DFT (PBE) run on Mn₂Br₃Cl (P-3m1, no. 164) finished: cell volume (12 atoms) = 311.9 Å³
r2SCAN+rVV10 run on Bi2RhIrSe2 (P21) finished: cell volume = 252.0 Å³, number of atoms in the cell = 12
hybrid DFT (HSE06) run on Ag₂CoSnS₄ (I-4, no. 82) finished: cell volume (Z = 2) = 369.1 Å³, volume per atom = 23.07 Å³
DFT (PBEsol) run on YPd₂Al (R-3m, no. 166) finished: cell volume (hexagonal axes) = 220.2 Å³, number of formula units Z = 3
PBE+D4 run on InGa₂AlAs₄ (P-4m2, no. 115) finished: cell volume (8 atoms) = 194.2 Å³
MACE-MPA-0 (machine-learned potential) run on Nb₃TiC₄ (Cmmm, no. 65) finished: cell volume = 177.6 Å³, number of atoms in the cell = 16, volume per atom = 11.10 Å³
PET-OMat-S (machine-learned potential) run on SnGe₃Si₂N₈ (R-3m, no. 166) finished: cell volume (hexagonal axes) = 426.8 Å³, number of formula units Z = 3
DFT (r2SCAN) run on BaSrPdAg (F-43m, no. 216) finished: cell volume = 470.6 Å³, number of atoms in the cell = 16, volume per atom = 29.41 Å³
DFT (r2SCAN) run on lanthanum tantalate (I4₁/amd, no. 141) finished: cell volume (24 atoms) = 397.2 Å³
PET-OMAD-S (machine-learned potential) run on ScV2Ga4 (I4/mmm) finished: cell volume (Z = 2) = 210.7 Å³
r2SCAN+rVV10+SOC run on Ga4GeSb2Se (I-42m) finished: cell volume (16 atoms) = 415.7 Å³
DFT (r2SCAN) run on TaNbO₄I₂ (P2₁/m, no. 11) finished: cell volume = 317.3 Å³, number of formula units Z = 2
DFT (r2SCAN) run on Ga₂Al₃P₅ (Cm, no. 8) finished: cell volume (20 atoms) = 407.8 Å³, volume per atom = 20.39 Å³
SevenNet-l3i5 (machine-learned potential) run on Ba₆PN₂ (C2/m, no. 12) finished: cell volume (18 atoms) = 741.4 Å³
DFT (r2SCAN) run on Cs₂SrPb₂Se₂S₂ (C2/m, no. 12) finished: cell volume (Z = 2) = 635.9 Å³
PET-OMat-S (machine-learned potential) run on PtIn₄ (P4/nbm, no. 125) finished: cell volume = 248.7 Å³, number of atoms in the cell = 10
r2SCANh run on chalcopyrite MgSiP2 (I-42d) finished: cell volume = 332.3 Å³, number of atoms in the cell = 16
r2SCAN+D3 run on YbCd₆ (I23, no. 197) finished: cell volume (Z = 24) = 3696 Å³, volume per atom = 22.00 Å³
DFT (PBEsol) run on Ni4AgSn2Sb (I4/mmm) finished: cell volume = 268.1 Å³, number of formula units Z = 2, volume per atom = 16.75 Å³
r2SCAN+rVV10 run on CaBi₂Se₄ (R-3m, no. 166) finished: cell volume (hexagonal axes, Z = 3) = 595.4 Å³
DFT (PBEsol) run on Ti₅TaPt₆ (Cmmm, no. 65) finished: cell volume (Z = 2) = 362.3 Å³
GFN1-xTB (tight binding) run on Al₂Ga₃P₅ (I-4m2, no. 119) finished: cell volume = 440.7 Å³, number of formula units Z = 2
hybrid DFT (HSE06) run on In₃VO₆ (Ia-3, no. 206) finished: cell volume (Z = 8) = 988.0 Å³
DFT (r2SCAN) run on Sc₂CoZn (Cmcm, no. 63) finished: cell volume = 274.4 Å³, number of atoms in the cell = 16